We ran r2SCAN+rVV10 on CaBi₂ in #63 and found that its ratio of the second-greatest to the greatest of the three principal plasma energies is 0.95, its share of sunlight that a flat surface absorbs is 35 %, its transmittance of daylight through a film 10 nm thick is 26 %, its plasmonic quality −ε1/ε2 at 1064 nm is 0.46, its reflectance at 1064 nm is 74 % and its contrast of the reflectance between polarisations at 1064 nm is 19 points.
When Ba5C24F8 in P3 is calculated with DFT (r2SCAN), the ratio of the second-greatest to the greatest of the three principal plasma energies is 1, the share of sunlight that a flat surface absorbs is 72 %, the plasmonic quality −ε1/ε2 at 555 nm is 0.00, the reflectance at 555 nm is 10 % and the contrast of the reflectance between polarisations at 555 nm is 8 points.
We ran r2SCAN+rVV10 on TaAs in P-6m2 and found that its ratio of the second-greatest to the greatest of the three principal plasma energies is 0.72, its share of sunlight that a flat surface absorbs is 51 %, its transmittance of daylight through a film 10 nm thick is 21 %, its plasmonic quality −ε1/ε2 at 633 nm is 0.00, its reflectance at 633 nm is 51 % and its contrast of the reflectance between polarisations at 633 nm is 6 points.
When LiCu in #221 is calculated with DFT (r2SCAN), the ratio of the second-greatest to the greatest of the three principal plasma energies is 1, the share of sunlight that a flat surface absorbs is 16 %, the transmittance of daylight through a film 10 nm thick is 42 %, the plasmonic quality −ε1/ε2 at 633 nm is 3.50, the reflectance at 633 nm is 89 % and the contrast of the reflectance between polarisations at 633 nm is 0 points.